DFT results

| Formula | Space group | Functional | Result |
|---|---|---|---|
| MnTi10Sb5 | I422, no. 97 | DFT-r2SCAN | EFG V_zz (Mn) 2.83 ×10²¹ V/m²; EFG asymmetry (Mn) 0.00; magnitude of the Mn quadrupole coupling constant 22.6 MHz; maximum manganese nuclear quadrupole resonance (NQR) frequency 6.78 MHz |
| TiMn2Li3Se6 | C2/m, no. 12 | DFT-r2SCAN | EFG V_zz (Mn) -0.04 ×10²¹ V/m²; EFG asymmetry (Mn) 0.79; magnitude of the Mn quadrupole coupling constant 0.343 MHz; maximum manganese nuclear quadrupole resonance (NQR) frequency 0.094 MHz; EFG V_zz (Ti) -0.40 ×10²¹ V/m²; EFG asymmetry (Ti) 0.72 |
| PtFeNb6 | Pm-3, no. 200 | DFT-r2SCAN | EFG V_zz (Nb) 10.2 ×10²¹ V/m²; EFG asymmetry (Nb) 0.03; magnitude of the Nb quadrupole coupling constant 79.1 MHz; maximum niobium nuclear quadrupole resonance (NQR) frequency 13.2 MHz; EFG V_zz (Fe) 0.00 ×10²¹ V/m²; EFG V_zz (Pt) 0.00 ×10²¹ V/m² |
| Cu3Ba2O4F2 | I4/mmm, no. 139 | r2SCAN+U | EFG V_zz (Ba) 4.64 ×10²¹ V/m²; EFG asymmetry (Ba) 0.00; magnitude of the Ba quadrupole coupling constant 26.5 MHz; maximum barium nuclear quadrupole resonance (NQR) frequency 13.2 MHz; EFG V_zz (O) 6.71 ×10²¹ V/m²; EFG asymmetry (O) 0.86 |
| NpB4H16 | P4_2/nmc, no. 137 | r2SCAN+rVV10 | EFG V_zz (B) -1.58 ×10²¹ V/m²; EFG asymmetry (B) 0.06; magnitude of the B quadrupole coupling constant 1.55 MHz; maximum boron nuclear quadrupole resonance (NQR) frequency 0.775 MHz |
| Sn6Ru4Y | I-42m, no. 121 | DFT-r2SCAN | EFG V_zz (Y) 9.47 ×10²¹ V/m²; EFG asymmetry (Y) 0.00; EFG V_zz (Ru) 5.45 ×10²¹ V/m²; EFG asymmetry (Ru) 0.23; magnitude of the Ru quadrupole coupling constant 60.6 MHz; maximum ruthenium nuclear quadrupole resonance (NQR) frequency 18.0 MHz |
| Y3CoAg2 | Cmmm | DFT-r2SCAN | EFG V_zz (Co) -0.48 ×10²¹ V/m²; EFG asymmetry (Co) 0.16; magnitude of the Co quadrupole coupling constant 4.89 MHz; maximum cobalt nuclear quadrupole resonance (NQR) frequency 1.04 MHz |
| AmFeSr2O6 | Fm-3m, no. 225 | r2SCAN+U | EFG V_zz (Sr) 0.00 ×10²¹ V/m²; EFG V_zz (Fe) 0.00 ×10²¹ V/m²; EFG V_zz (Am) 0.00 ×10²¹ V/m²; EFG V_zz (O) 5.39 ×10²¹ V/m²; EFG asymmetry (O) 0.00; magnitude of the O quadrupole coupling constant 3.34 MHz |
| ZnCu4Mn | P4/mmm, no. 123 | DFT-r2SCAN | EFG V_zz (Mn) -0.18 ×10²¹ V/m²; EFG asymmetry (Mn) 0.00; magnitude of the Mn quadrupole coupling constant 1.44 MHz; maximum manganese nuclear quadrupole resonance (NQR) frequency 0.433 MHz; EFG V_zz (Zn) -0.93 ×10²¹ V/m²; EFG asymmetry (Zn) 0.00 |
| Ni3La3Si2 | Pnma, no. 62 | DFT-r2SCAN | EFG V_zz (Si) -2.26 ×10²¹ V/m²; EFG asymmetry (Si) 0.55 |
| Pt5SnSi | P4/mmm | DFT-r2SCAN | EFG V_zz (Sn) 3.23 ×10²¹ V/m²; EFG asymmetry (Sn) 0.00; EFG asymmetry (Si) 0.00 |
| SnNiTe | Pca2_1, no. 29 | DFT-r2SCAN | EFG V_zz (Ni) -2.20 ×10²¹ V/m²; EFG asymmetry (Ni) 0.18; magnitude of the Ni quadrupole coupling constant 8.60 MHz; maximum nickel nuclear quadrupole resonance (NQR) frequency 4.32 MHz; EFG V_zz (Sn) 16.5 ×10²¹ V/m²; EFG asymmetry (Sn) 0.38 |
| La2YMgC | P4/mmm | DFT-r2SCAN | EFG V_zz (Mg) 1.18 ×10²¹ V/m²; EFG asymmetry (Mg) 0.00; magnitude of the Mg quadrupole coupling constant 5.66 MHz; maximum magnesium nuclear quadrupole resonance (NQR) frequency 1.70 MHz; EFG V_zz (C) -0.20 ×10²¹ V/m²; EFG asymmetry (C) 0.00 |
| InHf2ScC | P4/mmm, no. 123 | DFT-r2SCAN | EFG V_zz (Sc) -9.28 ×10²¹ V/m²; EFG asymmetry (Sc) 0.00; magnitude of the Sc quadrupole coupling constant 49.3 MHz; maximum scandium nuclear quadrupole resonance (NQR) frequency 10.6 MHz; EFG V_zz (Hf) -61.4 ×10²¹ V/m²; EFG asymmetry (Hf) 0.19 |
| Pt12FeTi3 | P4/mmm, no. 123 | DFT-r2SCAN | EFG V_zz (Fe) 0.97 ×10²¹ V/m²; EFG asymmetry (Fe) 0.78 |
| ScSeBr | Pmmn, no. 59 | r2SCAN+rVV10 | EFG V_zz (Sc) 1.10 ×10²¹ V/m²; EFG asymmetry (Sc) 0.03; magnitude of the Sc quadrupole coupling constant 5.85 MHz; maximum scandium nuclear quadrupole resonance (NQR) frequency 1.25 MHz; EFG V_zz (Se) 3.28 ×10²¹ V/m²; EFG asymmetry (Se) 0.39 |
| CrCuCsTe2Se | P2_1/m, no. 11 | r2SCAN+rVV10 | EFG V_zz (Cs) -8.61 ×10²¹ V/m²; EFG asymmetry (Cs) 0.84; magnitude of the Cs quadrupole coupling constant 0.714 MHz; maximum cesium nuclear quadrupole resonance (NQR) frequency 0.142 MHz; EFG V_zz (Cu) -3.30 ×10²¹ V/m²; EFG asymmetry (Cu) 0.57 |
| ordered LaMg0.5Zn1.5Cu2 | P-4m2, no. 115 | DFT-r2SCAN | EFG V_zz (La) 2.13 ×10²¹ V/m²; EFG asymmetry (La) 0.33; magnitude of the La quadrupole coupling constant 10.6 MHz; maximum lanthanum nuclear quadrupole resonance (NQR) frequency 2.25 MHz; EFG V_zz (Mg) -0.37 ×10²¹ V/m²; EFG asymmetry (Mg) 0.00 |
| Th2TlK3S6 | C2/m, no. 12 | r2SCAN+rVV10 | EFG V_zz (Tl) 11.1 ×10²¹ V/m²; EFG asymmetry (Tl) 0.46; EFG V_zz (Th) 17.4 ×10²¹ V/m²; EFG asymmetry (Th) 0.31; magnitude of the Th quadrupole coupling constant 1310 MHz; maximum thorium nuclear quadrupole resonance (NQR) frequency 386 MHz |
| Ga4IrSr | Pmma, no. 51 | DFT-r2SCAN | EFG V_zz (Sr) -4.23 ×10²¹ V/m²; EFG asymmetry (Sr) 0.97; magnitude of the Sr quadrupole coupling constant 31.2 MHz; maximum strontium nuclear quadrupole resonance (NQR) frequency 4.79 MHz |
| PtMnSi | Pnma, no. 62 | DFT-r2SCAN | EFG V_zz (Mn) -1.32 ×10²¹ V/m²; magnitude of the Mn quadrupole coupling constant 10.6 MHz; maximum manganese nuclear quadrupole resonance (NQR) frequency 3.15 MHz; EFG V_zz (Si) 1.39 ×10²¹ V/m²; EFG asymmetry (Si) 0.69 |
| Ru4BaP12 | Im-3, no. 204 | DFT-r2SCAN | EFG V_zz (Ba) 0.00 ×10²¹ V/m²; EFG V_zz (Ru) 7.11 ×10²¹ V/m²; EFG asymmetry (Ru) 0.00; magnitude of the Ru quadrupole coupling constant 79.1 MHz; maximum ruthenium nuclear quadrupole resonance (NQR) frequency 23.7 MHz; EFG V_zz (P) -4.97 ×10²¹ V/m² |
| MnBa4As4 | P4_2/nmc, no. 137 | r2SCAN+rVV10 | EFG V_zz (Ba) 5.22 ×10²¹ V/m²; EFG asymmetry (Ba) 0.16; magnitude of the Ba quadrupole coupling constant 29.8 MHz; maximum barium nuclear quadrupole resonance (NQR) frequency 15.0 MHz; EFG V_zz (Mn) 1.43 ×10²¹ V/m²; EFG asymmetry (Mn) 0.00 |
| C17H11Cl6NO4 | P-1 | r2SCAN+rVV10 | EFG V_zz (N) -6.28 ×10²¹ V/m²; EFG asymmetry (N) 0.26; magnitude of the N quadrupole coupling constant 3.11 MHz; maximum nitrogen nuclear quadrupole resonance (NQR) frequency 2.53 MHz |